DFT results

orthorhombic LiNiPa2S5 (Cmc21) by DFT (r2SCAN) -> energy above hull 42 meV/atom, cohesive energy 5.33 eV/atom, states at Fermi level 0.47 per eV per atom, unenhanced Sommerfeld coefficient 9.99 mJ/(mol K²), density 6.90 g/cm³, formation energy with spin-orbit coupling -1.589 eV/atom
Y2Cu2Sn3 (Cmcm) by DFT (r2SCAN) -> energy above hull 46 meV/atom, cohesive energy 4.23 eV/atom, states at Fermi level 0.28 per eV per atom, unenhanced Sommerfeld coefficient 4.69 mJ/(mol K²), density 7.15 g/cm³, formation energy with spin-orbit coupling -0.539 eV/atom
hexagonal YMgCu (P-62m) by DFT (r2SCAN) -> energy above hull 1 meV/atom, cohesive energy 3.45 eV/atom, states at Fermi level 0.77 per eV per atom, unenhanced Sommerfeld coefficient 5.43 mJ/(mol K²), density 4.59 g/cm³
cubic ZrRuIrIn (F-43m) by DFT (r2SCAN) -> energy above hull 0.0 meV/atom, cohesive energy 6.04 eV/atom, states at Fermi level 0.07 per eV per atom, unenhanced Sommerfeld coefficient 0.68 mJ/(mol K²), density 12.27 g/cm³, formation energy with spin-orbit coupling -0.655 eV/atom
tetragonal Mg2Ni2RhZn5 (P4/mbm) by DFT (r2SCAN) -> energy above hull 65 meV/atom, cohesive energy 2.83 eV/atom, states at Fermi level 0.35 per eV per atom, unenhanced Sommerfeld coefficient 8.3 mJ/(mol K²), density 7.02 g/cm³
monoclinic Sr2Zn3Al2 (C2/m) by DFT (r2SCAN) -> energy above hull 82 meV/atom, cohesive energy 2.38 eV/atom, states at Fermi level 0.40 per eV per atom, unenhanced Sommerfeld coefficient 6.51 mJ/(mol K²), density 4.41 g/cm³
monoclinic Ti3Ni7P4 (C2/m) by DFT (r2SCAN) -> energy above hull 0.0 meV/atom, cohesive energy 5.17 eV/atom, states at Fermi level 0.52 per eV per atom, unenhanced Sommerfeld coefficient 17.1 mJ/(mol K²), density 6.84 g/cm³
tetragonal La2CuZn (P4/mmm) by DFT (r2SCAN) -> energy above hull 43 meV/atom, cohesive energy 3.51 eV/atom, states at Fermi level 1.06 per eV per atom, unenhanced Sommerfeld coefficient 10.04 mJ/(mol K²), density 6.64 g/cm³
orthorhombic Hf2Zn3 (Cmcm) by DFT (r2SCAN) -> energy above hull 22 meV/atom, cohesive energy 3.68 eV/atom, states at Fermi level 0.63 per eV per atom, unenhanced Sommerfeld coefficient 7.45 mJ/(mol K²), density 10.69 g/cm³, formation energy with spin-orbit coupling -0.249 eV/atom
tetragonal Y2Rh5B2Sb (P4/mbm) by DFT (r2SCAN) -> energy above hull 11 meV/atom, cohesive energy 5.88 eV/atom, states at Fermi level 0.28 per eV per atom, unenhanced Sommerfeld coefficient 6.5 mJ/(mol K²), density 9.35 g/cm³, formation energy with spin-orbit coupling -0.836 eV/atom
cubic ZrFe4Sn (F-43m) by DFT (r2SCAN) -> energy above hull 65 meV/atom, cohesive energy 4.74 eV/atom, states at Fermi level 0.98 per eV per atom, unenhanced Sommerfeld coefficient 13.92 mJ/(mol K²), density 8.00 g/cm³, formation energy with spin-orbit coupling -0.133 eV/atom
Ra4Au3 (C2/m) by DFT (r2SCAN) -> energy above hull 8 meV/atom, cohesive energy 2.93 eV/atom, states at Fermi level 0.57 per eV per atom, unenhanced Sommerfeld coefficient 9.45 mJ/(mol K²), density 7.74 g/cm³, formation energy with spin-orbit coupling -0.609 eV/atom